Formula	Space group	Case	Functional	Remark	Result
YMoN3	Ama2, orthorhombic	p-type carriers	r2SCAN + spin-orbit coupling	The undoped crystal's own electrons and holes change the coefficient by 10 μV/K or more up to 10¹⁸ per cm³ at 900 K, and the second set's often at heavier doping and lower temperature too. Those values hang on the gap, and on giving electrons and holes the same relaxation time. r2SCAN usually makes a gap too narrow. HSE06 gives these bands a gap of 1.98 eV	Seebeck coefficient at 600 K (doping 1e+18 per cm³) 752 μV/K; Seebeck coefficient at 600 K (doping 1e+19 per cm³) 554 μV/K; Seebeck coefficient at 600 K (doping 1e+20 per cm³) 357 μV/K; Seebeck coefficient at 600 K (doping 1e+21 per cm³) 164 μV/K
Ba2SnSe2S2	P2_1/m, monoclinic	p-type carriers	HSE06 + spin-orbit coupling	-	Seebeck coefficient at 600 K (doping 1e+18 per cm³) 574 μV/K; Seebeck coefficient at 600 K (doping 1e+19 per cm³) 377 μV/K; Seebeck coefficient at 600 K (doping 1e+20 per cm³) 190 μV/K; Seebeck coefficient at 600 K (doping 1e+21 per cm³) 48 μV/K
CaB2S3O13	P2_1/m, monoclinic	CB electrons	r2SCAN + spin-orbit coupling	-	Seebeck coefficient at 600 K (doping 1e+18 per cm³) -520 μV/K; Seebeck coefficient at 600 K (doping 1e+19 per cm³) -323 μV/K; Seebeck coefficient at 600 K (doping 1e+20 per cm³) -141 μV/K; Seebeck coefficient at 600 K (doping 1e+21 per cm³) -39 μV/K
CuAsO3	R-3	electrons	HSE06 + spin-orbit coupling	-	Seebeck coefficient at 600 K (doping 1e+18 per cm³) -407 μV/K; Seebeck coefficient at 600 K (doping 1e+19 per cm³) -217 μV/K; Seebeck coefficient at 600 K (doping 1e+20 per cm³) -72 μV/K
Nb2FePdSn2	I-42d, tetragonal	p-type carriers	HSE06 + spin-orbit coupling	-	Seebeck coefficient at 600 K (doping 1e+18 per cm³) 701 μV/K; Seebeck coefficient at 600 K (doping 1e+19 per cm³) 521 μV/K; Seebeck coefficient at 600 K (doping 1e+20 per cm³) 324 μV/K; Seebeck coefficient at 600 K (doping 1e+21 per cm³) 139 μV/K
lanthanum orthotellurate (La2TeO6)	P2_12_12_1, orthorhombic	p-type carriers	r2SCAN + spin-orbit coupling	The holes are so heavy that they may hop rather than move in bands, which the calculation assumes	Seebeck coefficient at 600 K (doping 1e+18 per cm³) 802 μV/K; Seebeck coefficient at 600 K (doping 1e+19 per cm³) 604 μV/K; Seebeck coefficient at 600 K (doping 1e+20 per cm³) 405 μV/K; Seebeck coefficient at 600 K (doping 1e+21 per cm³) 204 μV/K
KLaGeS4	P2_1, monoclinic	CB electrons	r2SCAN + spin-orbit coupling	-	Seebeck coefficient at 600 K (doping 1e+18 per cm³) -662 μV/K; Seebeck coefficient at 600 K (doping 1e+19 per cm³) -464 μV/K; Seebeck coefficient at 600 K (doping 1e+20 per cm³) -269 μV/K; Seebeck coefficient at 600 K (doping 1e+21 per cm³) -88 μV/K
InAlS3	Cmc2_1, orthorhombic	p-type carriers	HSE06 + spin-orbit coupling	-	Seebeck coefficient at 600 K (doping 1e+18 per cm³) 698 μV/K; Seebeck coefficient at 600 K (doping 1e+19 per cm³) 500 μV/K; Seebeck coefficient at 600 K (doping 1e+20 per cm³) 306 μV/K; Seebeck coefficient at 600 K (doping 1e+21 per cm³) 132 μV/K
Ca4ZnO5	I4	electrons	r2SCAN + spin-orbit coupling	-	Seebeck coefficient at 600 K (doping 1e+18 per cm³) -478 μV/K; Seebeck coefficient at 600 K (doping 1e+19 per cm³) -284 μV/K; Seebeck coefficient at 600 K (doping 1e+20 per cm³) -115 μV/K
magnesium molybdate (MgMoO4)	I4_1/amd, tetragonal	CB electrons	HSE06 + spin-orbit coupling	-	Seebeck coefficient at 600 K (doping 1e+18 per cm³) -675 μV/K; Seebeck coefficient at 600 K (doping 1e+19 per cm³) -478 μV/K; Seebeck coefficient at 600 K (doping 1e+20 per cm³) -287 μV/K; Seebeck coefficient at 600 K (doping 1e+21 per cm³) -142 μV/K
Ba3Cd2Sb4	C2/m, monoclinic	p-type carriers	HSE06 + spin-orbit coupling	-	Seebeck coefficient at 600 K (doping 1e+18 per cm³) -14 μV/K; Seebeck coefficient at 600 K (doping 1e+19 per cm³) -11 μV/K; Seebeck coefficient at 600 K (doping 1e+20 per cm³) 28 μV/K; Seebeck coefficient at 600 K (doping 1e+21 per cm³) 29 μV/K
BaGa4O7	C2/c, monoclinic	p-type carriers	r2SCAN + spin-orbit coupling	-	Seebeck coefficient at 600 K (doping 1e+18 per cm³) 717 μV/K; Seebeck coefficient at 600 K (doping 1e+19 per cm³) 518 μV/K; Seebeck coefficient at 600 K (doping 1e+20 per cm³) 318 μV/K; Seebeck coefficient at 600 K (doping 1e+21 per cm³) 106 μV/K
CuBS2	P2_1, monoclinic	p-type carriers	r2SCAN + spin-orbit coupling	The undoped crystal's own electrons and holes change the coefficient by 10 μV/K or more up to 10¹⁸ per cm³ at 900 K, and the second set's often at heavier doping and lower temperature too. Those values hang on the gap, and on giving electrons and holes the same relaxation time. r2SCAN usually makes a gap too narrow. HSE06 gives these bands a gap of 1.96 eV	Seebeck coefficient at 600 K (doping 1e+18 per cm³) 769 μV/K; Seebeck coefficient at 600 K (doping 1e+19 per cm³) 570 μV/K; Seebeck coefficient at 600 K (doping 1e+20 per cm³) 374 μV/K; Seebeck coefficient at 600 K (doping 1e+21 per cm³) 188 μV/K
Pb2TiO4	Pnma, orthorhombic	CB electrons	HSE06 + spin-orbit coupling	-	Seebeck coefficient at 600 K (doping 1e+18 per cm³) -656 μV/K; Seebeck coefficient at 600 K (doping 1e+19 per cm³) -458 μV/K; Seebeck coefficient at 600 K (doping 1e+20 per cm³) -265 μV/K; Seebeck coefficient at 600 K (doping 1e+21 per cm³) -101 μV/K
zirconium tungstate (ZrW2O8)	P-3m1, trigonal	p-type carriers	r2SCAN + spin-orbit coupling	-	Seebeck coefficient at 600 K (doping 1e+18 per cm³) 848 μV/K; Seebeck coefficient at 600 K (doping 1e+19 per cm³) 650 μV/K; Seebeck coefficient at 600 K (doping 1e+20 per cm³) 452 μV/K; Seebeck coefficient at 600 K (doping 1e+21 per cm³) 254 μV/K
InTeSe3	P2_1/m, monoclinic	p-type carriers	HSE06 + spin-orbit coupling	-	Seebeck coefficient at 600 K (doping 1e+18 per cm³) 7 μV/K; Seebeck coefficient at 600 K (doping 1e+19 per cm³) 7 μV/K; Seebeck coefficient at 600 K (doping 1e+20 per cm³) 10 μV/K; Seebeck coefficient at 600 K (doping 1e+21 per cm³) 34 μV/K
tetragonal zirconium oxysulfide	P4/nmm, tetragonal	CB electrons	r2SCAN + spin-orbit coupling	-	Seebeck coefficient at 600 K (doping 1e+18 per cm³) -485 μV/K; Seebeck coefficient at 600 K (doping 1e+19 per cm³) -290 μV/K; Seebeck coefficient at 600 K (doping 1e+20 per cm³) -118 μV/K
MgCdGe2As4	I-4, tetragonal	p-type carriers	HSE06 + spin-orbit coupling	-	Seebeck coefficient at 600 K (doping 1e+18 per cm³) 541 μV/K; Seebeck coefficient at 600 K (doping 1e+19 per cm³) 350 μV/K; Seebeck coefficient at 600 K (doping 1e+20 per cm³) 190 μV/K; Seebeck coefficient at 600 K (doping 1e+21 per cm³) 79 μV/K
Rb4Mg3H10	Cmce, orthorhombic	CB electrons	r2SCAN + spin-orbit coupling	-	Seebeck coefficient at 600 K (doping 1e+18 per cm³) -590 μV/K; Seebeck coefficient at 600 K (doping 1e+19 per cm³) -393 μV/K; Seebeck coefficient at 600 K (doping 1e+20 per cm³) -210 μV/K; Seebeck coefficient at 600 K (doping 1e+21 per cm³) -72 μV/K
C4H8Cl2GeO2	C2/c, monoclinic	CB electrons	r2SCAN + spin-orbit coupling	-	Seebeck coefficient at 600 K (doping 1e+18 per cm³) -707 μV/K; Seebeck coefficient at 600 K (doping 1e+19 per cm³) -508 μV/K; Seebeck coefficient at 600 K (doping 1e+20 per cm³) -312 μV/K; Seebeck coefficient at 600 K (doping 1e+21 per cm³) -126 μV/K
ThB2O5	C2/c, monoclinic	CB electrons	HSE06 + spin-orbit coupling	-	Seebeck coefficient at 600 K (doping 1e+18 per cm³) -562 μV/K; Seebeck coefficient at 600 K (doping 1e+19 per cm³) -367 μV/K; Seebeck coefficient at 600 K (doping 1e+20 per cm³) -190 μV/K; Seebeck coefficient at 600 K (doping 1e+21 per cm³) -72 μV/K
ordered CdTe0.5Se0.5	P3m1, trigonal	p-type carriers	HSE06 + spin-orbit coupling	-	Seebeck coefficient at 600 K (doping 1e+18 per cm³) 505 μV/K; Seebeck coefficient at 600 K (doping 1e+19 per cm³) 311 μV/K; Seebeck coefficient at 600 K (doping 1e+20 per cm³) 144 μV/K; Seebeck coefficient at 600 K (doping 1e+21 per cm³) 50 μV/K
half-Heusler ZrPdSn	-	p-type carriers	r2SCAN + spin-orbit coupling	The undoped crystal's own electrons and holes change the coefficient by 10 μV/K or more up to 10¹⁹ per cm³ at 600 K and up to 10²⁰ at 900 K, and the second set's often at heavier doping and lower temperature too. Those values, of which some even have their sign reversed, hang on the gap, and on giving electrons and holes the same relaxation time. HSE06 gives these bands a gap of 0.63 eV	Seebeck coefficient at 600 K (doping 1e+18 per cm³) 161 μV/K; Seebeck coefficient at 600 K (doping 1e+19 per cm³) 454 μV/K; Seebeck coefficient at 600 K (doping 1e+20 per cm³) 278 μV/K; Seebeck coefficient at 600 K (doping 1e+21 per cm³) 113 μV/K
magnesium hexafluorostannate (MgSnF6)	R-3, rhombohedral	CB electrons	r2SCAN + spin-orbit coupling	-	Seebeck coefficient at 600 K (doping 1e+18 per cm³) -532 μV/K; Seebeck coefficient at 600 K (doping 1e+19 per cm³) -335 μV/K; Seebeck coefficient at 600 K (doping 1e+20 per cm³) -154 μV/K; Seebeck coefficient at 600 K (doping 1e+21 per cm³) -42 μV/K
anti-Ruddlesden-Popper Sr4P2O	-	CB electrons	HSE06 + spin-orbit coupling	-	Seebeck coefficient at 600 K (doping 1e+18 per cm³) -452 μV/K; Seebeck coefficient at 600 K (doping 1e+19 per cm³) -258 μV/K; Seebeck coefficient at 600 K (doping 1e+20 per cm³) -97 μV/K
In2Sn3S7	P2_1/m, monoclinic	CB electrons	HSE06 + spin-orbit coupling	-	Seebeck coefficient at 600 K (doping 1e+18 per cm³) -622 μV/K; Seebeck coefficient at 600 K (doping 1e+19 per cm³) -425 μV/K; Seebeck coefficient at 600 K (doping 1e+20 per cm³) -235 μV/K; Seebeck coefficient at 600 K (doping 1e+21 per cm³) -77 μV/K
ZnIn3AsSe4	P1, triclinic	p-type carriers	r2SCAN + spin-orbit coupling	-	Seebeck coefficient at 600 K (doping 1e+18 per cm³) 609 μV/K; Seebeck coefficient at 600 K (doping 1e+19 per cm³) 413 μV/K; Seebeck coefficient at 600 K (doping 1e+20 per cm³) 228 μV/K; Seebeck coefficient at 600 K (doping 1e+21 per cm³) 92 μV/K
Cu3NbO4	I-42m	holes	HSE06 + spin-orbit coupling	-	Seebeck coefficient at 600 K (doping 1e+18 per cm³) 818 μV/K; Seebeck coefficient at 600 K (doping 1e+19 per cm³) 620 μV/K; Seebeck coefficient at 600 K (doping 1e+20 per cm³) 422 μV/K; Seebeck coefficient at 600 K (doping 1e+21 per cm³) 225 μV/K
BaYAuTe2Se	Cmcm	holes	r2SCAN + spin-orbit coupling	The undoped crystal's own electrons and holes change the coefficient by 10 μV/K or more up to 10¹⁸ per cm³ at 900 K, and the second set's often at heavier doping and lower temperature too. Those values hang on the gap, and on giving electrons and holes the same relaxation time. r2SCAN usually makes a gap too narrow. HSE06 gives these bands a gap of 1.18 eV	Seebeck coefficient at 600 K (doping 1e+18 per cm³) 479 μV/K; Seebeck coefficient at 600 K (doping 1e+19 per cm³) 287 μV/K; Seebeck coefficient at 600 K (doping 1e+20 per cm³) 132 μV/K; Seebeck coefficient at 600 K (doping 1e+21 per cm³) 51 μV/K
BaSnSi2O6	Cmcm, orthorhombic	CB electrons	r2SCAN + spin-orbit coupling	-	Seebeck coefficient at 600 K (doping 1e+18 per cm³) -625 μV/K; Seebeck coefficient at 600 K (doping 1e+19 per cm³) -427 μV/K; Seebeck coefficient at 600 K (doping 1e+20 per cm³) -236 μV/K; Seebeck coefficient at 600 K (doping 1e+21 per cm³) -86 μV/K
corundum-type thulium(III) sulfide	-	CB electrons	r2SCAN + spin-orbit coupling	-	Seebeck coefficient at 600 K (doping 1e+18 per cm³) -752 μV/K; Seebeck coefficient at 600 K (doping 1e+19 per cm³) -553 μV/K; Seebeck coefficient at 600 K (doping 1e+20 per cm³) -355 μV/K; Seebeck coefficient at 600 K (doping 1e+21 per cm³) -161 μV/K
Ca2Bi	I4/mmm, tetragonal	p-type carriers	r2SCAN + spin-orbit coupling	The undoped crystal's own electrons and holes change the coefficient by 10 μV/K or more up to 10¹⁹ per cm³ at 300 K, up to 10²⁰ at 600 K and up to 10²¹ at 900 K, and the second set's often at heavier doping and lower temperature too. Those values, of which some even have their sign reversed, hang on the gap, and on giving electrons and holes the same relaxation time. r2SCAN usually makes a gap too narrow. HSE06 gives these bands a gap of 0.44 eV	Seebeck coefficient at 600 K (doping 1e+18 per cm³) -92 μV/K; Seebeck coefficient at 600 K (doping 1e+19 per cm³) -80 μV/K; Seebeck coefficient at 600 K (doping 1e+20 per cm³) 47 μV/K; Seebeck coefficient at 600 K (doping 1e+21 per cm³) 123 μV/K